compound, symmetry, theory, result
PbCdSn2Se4, "P2/m, No. 10", WC, cell volume 206.9 Å³; number of atoms in the cell 8; volume per atom 25.87 Å³
SrZr2SnS6, "P21/m, No. 11", DFT-r2SCAN, unit cell volume 478.8 Å³; number of atoms in the cell 20
Ni2AuCuSn4, P312, PET-OMat-S (machine-learned potential), cell volume V 461.6 Å³; number of formula units Z 3; volume per atom 19.23 Å³
Cu2B2O5, "P-1, No. 2", r²SCAN+U, volume of the unit cell (Z = 2) 175.9 Å³
Ga2AlN3, "Imm2, No. 44", PET-OMAD-S (machine-learned potential), unit cell volume 132.9 Å³; number of atoms in the cell 12; volume per atom 11.08 Å³
C16H10CdN6S2, P-1, r²SCAN+rVV10, unit cell volume (35 atoms) 384.7 Å³
TiNb2Te2Se4, "Cm, No. 8", r²SCAN+rVV10, unit cell volume 434.9 Å³; number of formula units Z 2; volume per atom 24.16 Å³
Ag2ZnSiTe4, "I-42m, No. 121", DFT-r2SCAN, unit cell volume (16 atoms) 479.4 Å³; volume per atom 29.96 Å³
HgZnSeTe, "R3m, No. 160", Stillinger-Weber (force field), cell volume V (hexagonal axes) 332.3 Å³; number of atoms in the cell 12; volume per atom 27.69 Å³
AlH2Br, C2/m, HSE06+D3, cell volume V 346.7 Å³; number of formula units Z 4
Hf3SiN2, "P63/mmc, No. 194", DFT-r2SCAN, unit cell volume 163.9 Å³; number of atoms in the cell 12
fluorite-type SiO2, -, PBEsol+D3(BJ), volume of the unit cell 93.56 Å³; number of formula units Z 4